Calculated properties

crystal, symmetry, system, theory, remark, result
Ba₃InSe₄Br, "I4/mcm, tetragonal", Se-site N (N_Se), r2SCAN+rVV10 with HSE06 band edges, -, unpaired electron count at charge +3 0.00; unpaired electron count at charge +2 1; unpaired electron count at charge +1 0.00; unpaired electron count at charge 0 1; unpaired electron count at charge -1 0.00
La₆SnTe₇, "P2₁, monoclinic", -, r2SCAN+rVV10, -, formation energy from the elements -1.78 eV/atom
Ba₄PoSe₃, "Pmmm, orthorhombic", -, r2SCAN+rVV10 shifted to the HSE06 gap, -, refractive index n (λ → ∞) 2.28; ε∞ 5.18; n(589 nm) 2.46; birefringence Δn at long wavelengths 0.005; refractive-index anisotropy at 589 nm 0.026; direct optical absorption onset E_onset at 1 μm⁻¹ 2.54 eV
KLiCeS₃, "P2₁/m, monoclinic", -, r2SCAN+rVV10, -, C46 6.2 GPa
"glassy Hf–La–Si–O–N (22.9 at.% Hf, 11.9 at.% La, 4.7 at.% Si, 35.1 at.% O and 25.4 at.% N)", -, -, r2SCAN+rVV10, a learned potential made the glass, mass density 7.901 g/cm^3; E 115.243 GPa; ⟨CN_cation⟩ 5.790; mean nearest-neighbour bond distance 2.224 Å; energy of formation -2.774 eV/atom
Zr₆SnTe, "Pm3̄, cubic", -, r²SCAN, -, Zr 4d partial density of states at the Fermi level per eV per Zr atom 1.30; Sn 5s partial density of states at the Fermi level per eV per Sn atom 0.019; Sn 5p partial density of states at the Fermi level per eV per Sn atom 0.26; Te 5s partial density of states at the Fermi level per eV per Te atom 0.027; Te 5p partial density of states at the Fermi level per eV per Te atom 0.10
Ga₇P₂As₅, "R3m, rhombohedral", -, GGA-PBEsol, -, mh* (harmonic average over directions) 0.112 m_0; polycrystalline shear modulus in the Voigt-Reuss-Hill approximation 45.83 GPa; Young's modulus E in the Hill approximation 113.8 GPa; elastic constant C11 142.2 GPa; elastic constant C12 43.11 GPa
ZnScAlO₄, "Imma, orthorhombic", T = 600 K, r²SCAN, -, heat-carrier mean free path (median) 33 nm; median velocity of the phonons responsible for heat conduction 4.1 km s⁻¹; median relaxation time τ of the heat carriers 7.3 ps
NbRu, "Pmma, orthorhombic", -, r²SCAN, -, Nb 4d partial density of states at the Fermi level per eV per Nb atom 0.38; Ru 4d partial density of states at the Fermi level per eV per Ru atom 0.23
La₂OI₃, "C2/m, monoclinic", -, r2SCAN+rVV10, -, ⟨V_Bader⟩(La) 23.2 Å3; ⟨V_Bader⟩(O) 15.1 Å3; ⟨V_Bader⟩(I) 46.2 Å3
Sc₅Ir₆Ga, "Immm, orthorhombic", -, r²SCAN, -, C44 97.5 GPa; C55 77.4 GPa; C66 94.9 GPa
SmPd₂As₂, "I4/mmm, tetragonal", -, r²SCAN, -, "lightness (L*) 74; CIELAB a* 2; CIELAB b* (+ yellow, − blue) 3; colour coordinate C* (CIELAB) 3"
Mn₅B₂Si, "I4/mcm, tetragonal", -, SevenNet-0 (machine-learned potential), -, mean atomic volume 10.0 Å3/atom
SrW₄O₁₂, "Im3̄m, cubic", -, r2SCAN+U, -, position of the highest-frequency peak in the oxygen NQR spectrum 0.627 MHz
MnTiTe4, C2/m, -, r2SCAN+rVV10, -, Fermi-level density of states g(EF) in the presence of SOC 0.40 per eV per atom
FeNiPdPt, "I4̄m2, tetragonal", -, r²SCAN, -, unscreened Drude plasma frequency ħω_p 5.71 eV; minimum unscreened plasma energy over polarizations 5.59 eV; plasmonic FOM (−Re ε/Im ε) at 633 nm 0.30; solar absorptance at zero transmittance 33 %; light transmittance τv of a 10 nm layer 14 %; bandwidth of hyperbolic dispersion 0.00 eV
TiAg, "Pmma, orthorhombic", (010) plane strained biaxially by -1.2%, PET-OMat-S (machine-learned potential), -, frequency of the lowest Γ-point optical mode (negative values denote imaginary frequencies) 94.38 1/cm
Sr2GaSbS5, Cmc21, -, r2SCAN shifted to the HSE06 gap, -, calculated E_onset − Eg 0.38 eV; direct optical absorption onset E_onset at 10 μm⁻¹ 3.19 eV; direct absorption coefficient at 589 nm 0.00 per μm; ideal PCE at 0.5 μm absorber thickness (direct transitions only) 11.0 %
TaPd₉Sn₂, "P4/mmm, tetragonal", -, r²SCAN, -, volume-normalized absorption cross section of a small nanosphere in water (400–700 nm) 12 μm²/μm³; volume-normalized absorption cross section of a small nanosphere in water (700–1350 nm) 2.6 μm²/μm³
AgCuZnSiS₄, "I4̄, tetragonal", -, r²SCAN, -, calculated smallest direct gap 1.556 eV
MnInCl₂F, "P4/mmm, tetragonal", -, HSE, -, calculated band-gap energy 2.49 eV
Ta₄PtSi, "P4/mcc, tetragonal", -, r²SCAN, -, C11 332 GPa; C12 208 GPa; C13 144 GPa; C33 445 GPa; C44 108 GPa; C66 114 GPa
Li2Cu2SiTe3Se, Pnma, -, r²SCAN, -, calculated band-gap energy 1.16 eV
BaMg₂(AsO₄)₂, "R3̄, rhombohedral", -, r²SCAN, -, "BTE-calculated LTC along the a axis at 300 K using r2SCAN 4.25 W/mK; κL along b at 300 K (r2SCAN, phonon BTE) 4.25 W/mK; c-axis lattice thermal conductivity at 300 K from the Boltzmann transport equation with r2SCAN 1.66 W/mK; cutoff MFP giving half of the total lattice thermal conductivity at 300 K by the BTE with the r2SCAN meta-GGA 11.7 nm; directionally averaged lattice thermal conductivity κl at 300 K for a monoisotopic composition (Peierls–Boltzmann equation, r2SCAN) 3.41 W/mK; four-phonon scattering rate of heat-carrying phonons normalized to their total rate at 300 K (Boltzmann equation, r2SCAN functional) 9.3 %"